Fe$_{3}$Pt$_{2}$Co$_{3}$ (#115) was studied in r2SCAN, where its density of states within about 0.2 eV of the Fermi energy equals 0.658 states/eV per atom, its spin polarization near E$_{F}$ equals -61.52 % and its maximum atom-resolved spin moment equals 3.151 μB.
Sr2Rh4ZnAs3 (P-4m2) was studied in r2SCAN, where its density of states at the Fermi level equals 0.53 per eV per atom.
La$_{2}$MgRu$_{2}$ (#15) was studied in r2SCAN, where its V/N equals 23.3 Å³/atom.
CoPtSi (#62) (double counting: fixed, kelvin: 600) was studied in PBEsol+DMFT at 600 K with a fixed double counting, paramagnetic, where its E$_{g}$ (DMFT, paramagnetic) equals 0.0 eV, its DMFT mass enhancement equals 1.90, its γ per formula unit (DMFT) equals 17.2 mJ/(mol K²), its largest long-time local moment (z component, paramagnetic DMFT) equals 0.60 μB and its maximum instantaneous local moment along a single axis (DMFT) equals 1.47 μB.
Within r2SCAN, Ba$_{5}$ScO$_{6}$ (#12) is found to have a ΔH$_{f}$ of -2.81 eV per atom.
Within r2SCAN, FeSnOS (P4/nmm) is found to have an average QTAIM charge of Fe of 1.36 e, an average QTAIM charge of Sn of 1.02 e, an average QTAIM charge of O of -1.32 e and an average QTAIM charge of S of -1.06 e.
Gd$_{5}$Ir$_{2}$ (100) (#15) (Gd-terminated, with Ir beneath) was studied in r2SCAN, where its atom-projected moment m of the Gd atoms closest to the surface equals 7.29 μB.
TiNb$_{2}$Mn (#139) was studied in r2SCAN, where its free-carrier plasma frequency equals 4.85 eV, its Fermi-surface rms average of v$_{F}$ equals 4.27 ×10⁵ m/s, its ρ$_{0λ}$ product equals 9.62 ×10⁻¹⁶ Ω m², its lowest Drude plasma frequency equals 3.28 eV, its largest principal value of ω$_{p}$ equals 5.47 eV and its ρλ product along the best axis equals 7.57 ×10⁻¹⁶ Ω m².
Within r2SCAN, ZrMnSi (P-62m) is found to have a position of the reflectivity dip of 440 nm and a reflectivity at the dip of 43 %.
Within r2SCAN, EuY$_{2}$UN$_{4}$ (#11) is found to have a V/N of 15.1 Å³/atom.
In2SnS (I-42d) (-0.75% biaxial strain in the (001) plane) was studied in PBEsol, where its lowest optical phonon frequency at Γ (imaginary shown as negative) equals 36.15 1/cm.
Titanium-site vanadium in TiSn$_{2}$O$_{4}$ (#135) was studied in HSE06, where its (0/-) acceptor level above the valence band equals 0.57 eV and its (0/-) acceptor level below the conduction band equals 1.38 eV.